Calculated properties

When sodium bismuth disulfide (NaBiS$_{2}$) [I4$_{1}$/amd] is calculated with DFT-LDA, the energy relative to the R-3m structure is 23.40 meV/atom.
We ran MS-PBEl on Au$_{2}$Ag$_{3}$ [P2/m] and found that its energy relative to the R-3m structure is -6.32 meV/atom.